vanadium phosphide (V3P) (Pm-3n, No. 223) / SevenNet-0 (machine-learned potential) / unit cell volume: 100.1 Å³ / number of atoms in the cell: 8
Rb2LiAgThO4 (Cm, No. 8) / DFT-PBEsol / unit cell volume: 312.1 Å³ / number of formula units Z: 2
VWGe2Si2 (P4mm, No. 99) / MS-PBEl / unit cell volume (Z = 1): 83.03 Å³ / volume per atom: 13.84 Å³
LaRu2Zn2C (P4/mmm) / DFT-HSE06 / unit cell volume (6 atoms): 94.53 Å³
body-centered cubic lithium / rSCAN / unit cell volume: 42.52 Å³ / number of atoms in the cell: 2 / volume per atom: 21.26 Å³
LaYCr2O6 (P4/mmm) / SevenNet-0 (machine-learned potential) (remark: not the ground state) / unit cell volume (10 atoms): 117.5 Å³
lanthanum gallium aluminum oxide (La3GaAl4O12) (Cm, No. 8) / DFT-r2SCAN / unit cell volume (40 atoms): 528.7 Å³
intermetallic YSc2Pd4Zn (R-3m, No. 166) / PET-OMAD-S (machine-learned potential) / unit cell volume (hexagonal axes, Z = 3): 419.3 Å³ / volume per atom: 17.47 Å³